Simulation summary

According to r2SCAN, Y3SbO3 in C2/m has a second-order elastic constant C44 of 43.9 GPa, a second-order elastic constant C55 of 51.7 GPa, a second-order elastic constant C66 of 49.8 GPa, a second-order elastic constant C15 of 6.6 GPa, a second-order elastic constant C25 of 4.2 GPa and a second-order elastic constant C35 of -7.4 GPa.
At the r2SCAN level, SiC in P3m1, trigonal shows a second-order elastic constant C11 of 531 GPa, a second-order elastic constant C12 of 104 GPa, a second-order elastic constant C13 of 51.5 GPa, a second-order elastic constant C33 of 576 GPa, a second-order elastic constant C44 of 173 GPa and a second-order elastic constant C14 of -33.5 GPa.
According to r2SCAN, Sc4RuIr3 in I4/mmm, tetragonal has a second-order elastic constant C11 of 288 GPa, a second-order elastic constant C12 of 123 GPa, a second-order elastic constant C13 of 113 GPa, a second-order elastic constant C33 of 298 GPa, a second-order elastic constant C44 of 82.6 GPa and a second-order elastic constant C66 of 90.4 GPa.
At the r2SCAN+rVV10 level, RhGeS3 in P2_1/m, monoclinic shows a second-order elastic constant C11 of 157 GPa, a second-order elastic constant C12 of 46.1 GPa, a second-order elastic constant C13 of 17.4 GPa, a second-order elastic constant C22 of 157 GPa, a second-order elastic constant C23 of 17.7 GPa and a second-order elastic constant C33 of 50.5 GPa.
According to r2SCAN, LuY3O6 in C2 has a second-order elastic constant C46 of -0.6 GPa.
According to r2SCAN, U3Pt4 in R-3, rhombohedral has a second-order elastic constant C11 of 146 GPa, a second-order elastic constant C12 of 106 GPa, a second-order elastic constant C13 of 108 GPa, a second-order elastic constant C33 of 172 GPa, a second-order elastic constant C44 of 28.2 GPa and a second-order elastic constant C14 of 1.3 GPa.
According to r2SCAN+rVV10 and r2SCAN, Ga2Te2Se in Cc, monoclinic has a second-order elastic constant C46 of 1.3 GPa.
At the r2SCAN level, La3CoSn in P-1, triclinic shows a second-order elastic constant C11 of 73.4 GPa, a second-order elastic constant C12 of 28.1 GPa, a second-order elastic constant C13 of 33.2 GPa, a second-order elastic constant C22 of 80.8 GPa, a second-order elastic constant C23 of 32.5 GPa and a second-order elastic constant C33 of 65.5 GPa.
According to r2SCAN, MgZn3O4 in Cm, monoclinic has a second-order elastic constant C46 of 0.0 GPa.
At the r2SCAN+rVV10 level, InSiTe in R-3m, rhombohedral shows a second-order elastic constant C11 of 85.4 GPa, a second-order elastic constant C12 of 23.5 GPa, a second-order elastic constant C13 of 11.0 GPa, a second-order elastic constant C33 of 42.7 GPa, a second-order elastic constant C44 of 13.2 GPa and a second-order elastic constant C14 of -1.2 GPa.
According to r2SCAN, Cr2ZrO8 in Pmn2_1, orthorhombic has a second-order elastic constant C44 of 52.4 GPa, a second-order elastic constant C55 of 19.9 GPa and a second-order elastic constant C66 of 8.3 GPa.
According to r2SCAN, ScNiRhIr in Pmmm, orthorhombic has a second-order elastic constant C44 of 136 GPa, a second-order elastic constant C55 of 129 GPa and a second-order elastic constant C66 of 125 GPa.
According to r2SCAN, Sr3InTi2O9 in P-3m1, trigonal has a second-order elastic constant C11 of 269 GPa, a second-order elastic constant C12 of 100 GPa, a second-order elastic constant C13 of 107 GPa, a second-order elastic constant C33 of 251 GPa, a second-order elastic constant C44 of 75.1 GPa and a second-order elastic constant C14 of -5.5 GPa.
At the r2SCAN level, SrAg5Ge2 in Immm, orthorhombic shows a second-order elastic constant C11 of 102 GPa, a second-order elastic constant C12 of 41.9 GPa, a second-order elastic constant C13 of 51.4 GPa, a second-order elastic constant C22 of 140 GPa, a second-order elastic constant C23 of 51.4 GPa and a second-order elastic constant C33 of 117 GPa.
At the r2SCAN level, Y4Cu2S in C2/m, monoclinic shows a second-order elastic constant C44 of 26.5 GPa, a second-order elastic constant C55 of 30.3 GPa, a second-order elastic constant C66 of 44.7 GPa, a second-order elastic constant C15 of -3.1 GPa, a second-order elastic constant C25 of -1.3 GPa and a second-order elastic constant C35 of 8.8 GPa.
According to r2SCAN+rVV10, CuMnIn4Se8 in R3m has a second-order elastic constant C11 of 105 GPa, a second-order elastic constant C12 of 53.4 GPa, a second-order elastic constant C13 of 43.0 GPa, a second-order elastic constant C33 of 106 GPa, a second-order elastic constant C44 of 15.5 GPa and a second-order elastic constant C14 of 11.6 GPa.